{"compound": "tetragonal Co₅Mn₂Pt", "space_group": "P4mm", "method": "vdW-DF2", "cell volume V (8 atoms) [Å³]": 104.8}
{"compound": "NaSn30MoSe32", "space_group": "Cm", "method": "r2SCAN+rVV10", "cell volume V (128 atoms) [Å³]": 3436, "volume per atom [Å³]": 26.84}
{"compound": "TiCoGa5", "space_group": "P4/mmm", "method": "r2SCAN", "unit cell volume [Å³]": 104.4, "number of formula units Z": 1}
{"compound": "SbGaP2", "space_group": "P-4m2", "method": "PET-MAD-S 1.6 (machine-learned potential)", "unit-cell volume [Å³]": 98.89, "number of atoms in the cell": 4, "volume per atom [Å³]": 24.72}
{"compound": "orthorhombic CoFe₂Mn₃Ni₃", "space_group": "Cmmm", "method": "r2SCAN", "unit-cell volume (Z = 4) [Å³]": 435.6, "volume per atom [Å³]": 12.10}
{"compound": "orthorhombic Ba₃Ho₂P₄S₁₆", "space_group": "Pbcn", "method": "r2SCAN", "volume of the unit cell (Z = 4) [Å³]": 2523, "volume per atom [Å³]": 25.23}
{"compound": "ZrHfC", "space_group": "R3m", "method": "PBE", "cell volume (hexagonal axes) [Å³]": 151.7, "number of atoms in the cell": 9}
{"compound": "orthorhombic LiO₄TiV", "space_group": "Pmc2₁", "method": "r2SCAN", "conventional cell volume [Å³]": 141.0, "number of formula units Z": 2}
{"compound": "AlAsSiS", "space_group": "P3m1", "method": "SCAN+rVV10", "cell volume [Å³]": 90.50, "number of formula units Z": 1, "volume per atom [Å³]": 22.63}
{"compound": "Pd3Cu", "space_group": "P63/mmc", "method": "HSE06", "volume of the conventional unit cell [Å³]": 114.3, "number of formula units Z": 2}
{"compound": "monoclinic Be₁₁CsHf₁₂Te₁₂V", "space_group": "Cm", "method": "r2SCAN+rVV10", "volume of the unit cell (Z = 2) [Å³]": 1832, "volume per atom [Å³]": 24.76}
{"compound": "monoclinic Al₄GeO₁₄Si₂Sn", "space_group": "Cm", "method": "rigid-ion Morse (force field)", "cell volume V [Å³]": 470.1, "number of formula units Z": 2}
{"compound": "Rb2Li2CaZnSe4", "space_group": "C222", "method": "PBEsol", "unit cell volume (Z = 2) [Å³]": 535.1}
{"compound": "trigonal CInNbZr", "space_group": "P-3m1", "method": "PBEsol", "cell volume (8 atoms) [Å³]": 133.1}
{"compound": "monoclinic Al₅Ga₃Sr₂", "space_group": "P2", "method": "PBEsol", "unit cell volume [Å³]": 213.7, "number of formula units Z": 1}
{"compound": "Al3Te4", "space_group": "Fd-3m", "method": "PBE+D3", "cell volume [Å³]": 1573, "number of atoms in the cell": 56, "volume per atom [Å³]": 28.09}
{"compound": "Cs4ZnP2", "space_group": "R-3m", "method": "r2SCAN+rVV10", "conventional cell volume (hexagonal axes) [Å³]": 877.0, "number of atoms in the cell": 21}
{"compound": "TlCdSbBr6", "space_group": "P312", "method": "HSE06", "unit cell volume [Å³]": 336.0, "number of atoms in the cell": 9, "volume per atom [Å³]": 37.33}
{"compound": "hexagonal Cu₂Pd₃Sr", "space_group": "P6/mmm", "method": "r2SCAN", "cell volume (6 atoms) [Å³]": 104.9, "volume per atom [Å³]": 17.49}
{"compound": "tetragonal Al₂BiO₆Sb", "space_group": "P-4", "method": "r2SCAN", "unit cell volume (Z = 4) [Å³]": 504.0}
{"compound": "L12 AuCu₃", "space_group": "Pm-3m", "method": "CHGNet 0.3.0 (machine-learned potential)", "unit cell volume [Å³]": 53.68, "number of formula units Z": 1}
{"compound": "rhombohedral Ge₄S₃Te", "space_group": "R-3m", "method": "PBEsol", "unit-cell volume (hexagonal axes) [Å³]": 494.1, "number of formula units Z": 3}
{"compound": "Zr2Sn2S7Se", "space_group": "P3m1", "method": "r2SCAN+D3(BJ)", "unit cell volume (12 atoms) [Å³]": 279.1}
{"compound": "orthorhombic F₄KTi", "space_group": "Pnma", "method": "r2SCAN+U", "unit cell volume (48 atoms) [Å³]": 743.5}
{"compound": "TiNi2Si3", "space_group": "I4/mmm", "method": "r2SCAN", "volume of the unit cell (Z = 4) [Å³]": 319.0, "volume per atom [Å³]": 13.29}
{"compound": "orthorhombic Al₆CoRh₅", "space_group": "Cmmm", "method": "r2SCAN", "unit cell volume [Å³]": 310.0, "number of formula units Z": 2}
{"compound": "cubic CsN₆W₂", "space_group": "Fd-3m", "method": "PET-MAD-S 1.6 (machine-learned potential)", "unit cell volume (Z = 8) [Å³]": 1274}
{"compound": "monoclinic EuKPSe₄", "space_group": "P2₁/m", "method": "BLYP", "cell volume [Å³]": 467.9, "number of atoms in the cell": 14}
{"compound": "tetragonal NbRh", "space_group": "P4/mmm", "method": "r2SCAN", "cell volume [Å³]": 31.26, "number of formula units Z": 1}
{"compound": "hexagonal AuIn", "space_group": "P6₃/mmc", "method": "HSEsol+SOC", "conventional cell volume (4 atoms) [Å³]": 86.02}
{"compound": "cubic AlCMn₃", "space_group": "Pm-3m", "method": "PBE", "unit cell volume [Å³]": 54.86, "number of formula units Z": 1}
{"compound": "monoclinic C₂N₄Ti₃Zr₃", "space_group": "Cm", "method": "r2SCAN", "unit cell volume (24 atoms) [Å³]": 266.7, "volume per atom [Å³]": 11.11}